r2SCAN run on CaCoBN (P4/nmm) finished: wavelength of the dip in reflectivity = 670 nm, reflectivity at the dip wavelength = 36 %